DFT results

We ran r2SCAN+rVV10 on GdSb17As6TeS35 in P1 (remark: the magnetic order is undecided) and found that its magnetic moment per formula unit is 7.00 μB.
When TlGe3TeI5 in P3m1 is calculated with optB86b-vdW, the net magnetisation per formula unit is 0.00 μ_B.
We ran r2SCAN on CaThSc2Si2 in P4/nmm (remark: the magnetic order is undecided) and found that its magnetic moment is 0.26 μB per formula unit.
When 1T-CrTe2 in P-3m1 is calculated with PBE, the magnetic moment per formula unit is 2.5 μB.
We ran HSE06 on K<sub>2</sub>GeAs<sub>2</sub> in Ibam and found that its magnetic moment is 0.00 μB/formula unit.
When Ag<sub>6</sub>Al<sub>8</sub>S<sub>15</sub> in F23 is calculated with r2SCAN+rVV10, the net magnetic moment is 0.00 μB per formula unit.
We ran r2SCAN on Al<sub>2</sub>SiSe in I-42d and found that its magnetic moment is 0.00 μB per formula unit.
When GaVS<sub>2</sub>Se<sub>2</sub> in P2/m is calculated with PBE+D3(BJ), the magnetic moment is 0.38 μB/formula unit.